Calculated properties

* C6H6IAs (P21/m): HSE06+D3 computed direct band gap 3.503 eV
* CaAg2S2 (I4/mmm, #139): LDA computed direct band gap 0.735 eV